Computed values

Q: What does B3LYP give for LiNaTeO4 (I-4) (+2.4% uniaxial strain along [110])?
A: The lowest optical phonon frequency at Γ (imaginary shown as negative) is 143.6 cm^-1.

Task: estimate the r²SCAN+rVV10 result for a vertical MoS2/MoxW1−xSe2 (x = 0.75) heterostructure of monolayers.
Answer: binding energy E_b 17.52 meV/Å^2, interfacial distance 3.481 Å and interface dipole Δ 0.024 eV

Q: What does r²SCAN+rVV10 give for BaInSb (P4/nmm)?
A: The net magnetic moment μ is 0.00 Bohr magnetons per atom.

Task: estimate the DFT (r2SCAN) result for Cu8Ge3 (C2/m).
Answer: imaginary dielectric function ε_2 (interband only) at 3 eV 9.8 and imaginary dielectric function ε_2 (interband only) at 5 eV 8.4

Q: What does r²SCAN+U give for RbBa2PuO6 (P21/c)?
A: The Pu magnetic moment is 1.25 μ_B.

Task: estimate the r²SCAN+rVV10 result for Ba2LaAl2P4 (C2/m).
Answer: product of resistivity and electron mean free path along the least favourable axis 90.1 ×10⁻¹⁶ Ω m²

Task: estimate the DFT (r2SCAN) result for Zn6Au3La2 (P-62m).
Answer: absorption cross section per unit volume of a small sphere in water from 400 to 700 nm 17 μm²/μm³ and absorption cross section per unit volume of a small sphere in water from 700 to 1350 nm 3.8 μm²/μm³

Task: estimate the PBE0@PBE result for Mg2SnF6 (P-62m) (+1% uniaxial strain along [0001]).
Answer: calculated lowest direct band-gap energy E_dir 6.255 eV